* TlAg(CO3)2 (R-3, rhombohedral): r2SCAN shifted to the HSE06 gap ordinary index n_o at 589 nm (E ⊥ c) 2.15, index of refraction for c-polarized light (589 nm) 1.89
* tin monosulfide (SnS) (P4/m, tetragonal): r2SCAN+rVV10 average QTAIM atomic volume of Sn 26.9 Å³, average QTAIM atomic volume of S 30.3 Å³
* RbPb2CeCl8 (P2/m, monoclinic): r2SCAN+U electric field gradient V_zz at Rb 1.98 ×10²¹ V/m², η of the EFG at Rb 0.25, absolute value of eQV_zz/h at the rubidium nucleus 6.40 MHz, highest nuclear quadrupole resonance frequency of rubidium 3.23 MHz, electric field gradient V_zz at Pb -9.89 ×10²¹ V/m², η of the EFG at Pb 0.92
* ErFe4Al9Si6 (P4_2/nmc, tetragonal): r²SCAN density of states at the Fermi energy 0.050 per eV per atom